Calculated properties

When PtV₂Ge₄ (R3̄m, No. 166) is calculated with HSE06 (remark: doubtful), the unit-cell volume (hexagonal axes, 21 atoms) is 368.5 Å³ and the volume per atom is 17.55 Å³.
We ran WC on NaCl-type hafnium monoboride and found that its unit-cell volume (8 atoms) is 110.6 Å³.
We ran MACE-MPA-0 (machine-learned potential) on copper(II) metavanadate (P1̄, No. 2) and found that its unit-cell volume is 121.5 Å³ and its number of atoms in the cell is 9.
We ran r²SCAN+D3(BJ) on orthorhombic silicon(IV) sulfide and found that its unit-cell volume is 289.7 Å³ and its number of formula units Z is 4.
We ran r2SCAN on BaAlSiH (P3m1, No. 156) and found that its unit-cell volume is 84.69 Å³, its number of formula units Z is 1 and its volume per atom is 21.17 Å³.
We ran r2SCAN on Y₆Mg₅Ge (Cmmm, No. 65) and found that its unit-cell volume is 634.1 Å³, its number of formula units Z is 2 and its volume per atom is 26.42 Å³.
We ran SevenNet-0 (machine-learned potential) on Sn₄GeSi₃ (Cm, No. 8) and found that its unit-cell volume is 448.8 Å³ and its number of formula units Z is 2.
We ran PET-OMat-S (machine-learned potential) on AlB₂N₃ (Cc, No. 9) and found that its unit-cell volume (Z = 4) is 219.2 Å³ and its volume per atom is 9.135 Å³.
We ran r2SCAN on Na₂B₅C₂N₃ (C2, No. 5) and found that its unit-cell volume (Z = 2) is 262.3 Å³.
When BeHgCuS₃ (Imm2, No. 44) is calculated with PBEsol, the unit-cell volume is 219.0 Å³, the number of atoms in the cell is 12 and the volume per atom is 18.25 Å³.
We ran r2SCAN on Co₂Al₂Si (P3̄m1, No. 164) and found that its unit-cell volume is 63.15 Å³ and its number of atoms in the cell is 5.
We ran r2SCAN on NbZr2SiC4 (P3m1) and found that its unit-cell volume is 114.6 Å³ and its number of atoms in the cell is 8.